Computed values

We ran PET-OMAD-S (machine-learned potential) on antipolar orthorhombic hafnia and found that its cell volume (24 atoms) is 260.3 Å³. When Rb2LiNd(BO3)2 (space group Pbcm, no. 57) is calculated with DFT (r2SCAN), the cell volume (Z = 4) is 698.9 Å³ and the volume per atom is 14.56 Å³. We ran DFT (r2SCAN) on CuMgGe3N5 (space group P21, no. 4) and found that its cell volume (20 atoms) is 229.8 Å³ and its volume per atom is 11.49 Å³. When Pt2In (space group P-1, no. 2) is calculated with DFT (PBEsol), the cell volume (6 atoms) is 98.62 Å³. When magnesium hydride (space group Pbca, no. 61) is calculated with DFT (r2SCAN), the cell volume (24 atoms) is 214.8 Å³ and the volume per atom is 8.950 Å³. When Ga2Al2PSbAs2 (space group Fmm2, no. 42) is calculated with DFT (LDA), the cell volume (32 atoms) is 744.8 Å³. We ran PET-OMat-S (machine-learned potential) on BeNi (space group Pm-3m) and found that its cell volume is 17.64 Å³, its number of atoms in the cell is 2 and its volume per atom is 8.820 Å³. We ran DFT (r2SCAN) on Zn2Al2O5 (space group Pmc21, no. 26) and found that its cell volume is 697.7 Å³ and its number of formula units Z is 8. We ran r2SCAN+rVV10 on α-carbon monoxide (space group P213, no. 198) and found that its cell volume is 150.9 Å³ and its number of atoms in the cell is 8. When aluminum niobate (space group Pbcn, no. 60) is calculated with r2SCAN+D3(BJ)-ATM, the cell volume is 239.7 Å³ and the number of atoms in the cell is 24. We ran HSE06+D3(BJ) on C4H4I2HgN2 (space group C2/c, no. 15) and found that its cell volume (Z = 4) is 855.7 Å³. When HfVSi (space group P4/nmm, no. 129) is calculated with DFT (r2SCAN), the cell volume is 95.04 Å³, the number of atoms in the cell is 6 and the volume per atom is 15.84 Å³.